Simulation summary

formula & space group & case & method & remark & CBM effective mass [m_e] \\
\hline
SbS$_2$ & C2/m & - & r2SCAN+rVV10 & - & 0.53 \\
zinc nickel oxide (ZnNi$_3$O$_7$) & R$\bar{3}$ & - & r2SCAN+U & - & 1.90 \\
radium tin bromide (RaSn$_3$Br$_8$) & R$\bar{3}$m & - & r2SCAN+rVV10 & - & 0.83 \\
C4H3Cl2NS & P21/c & - & rVV10 & - & 1.74 \\
sodium gallium selenide (NaGaSe$_2$) & Ibam & - & SCAN & - & 0.34 \\
Rb2SnCl4 & C2/m & - & GGA-PBEsol & doubtful & 0.77 \\
SrLa2Te2F4 & I4/mmm & -1% uniaxial strain along [001] & GGA-PBEsol & - & 0.44 \\
K$_2$Li$_2$SSe & P4mm & - & GGA-PBEsol & - & 0.30 \\
Li$_2$TlNO$_4$ & I$\bar{4}$2m & - & GGA-PBEsol & - & 0.72 \\
Ga$_2$Si$_2$S$_3$O$_3$ & P1 & - & optB88-vdW & - & 0.66 \\
indium aluminum gallium phosphide (In$_2$Al$_3$GaP$_6$) & P1 & - & GGA-PBEsol & - & 0.34 \\
rubidium iron telluride (RbFeTe$_2$) & C2/c & - & r2SCAN+rVV10 & - & 2.70 \\
silver palladium gold fluoride (AgPdAuF$_6$) & P4$_2$nm & - & r²SCAN & - & 1.60 \\
silver gold fluoride (Ag$_5$AuF$_4$) & Cm & - & r²SCAN & - & 0.60 \\
radium titanium oxide (Ra$_3$Ti$_3$O$_8$) & P$\bar{1}$ & - & r2SCAN+U & - & 1.40 \\
TlSe-type TlInTe$_2$ & - & - & r2SCAN+rVV10 & - & 0.20 \\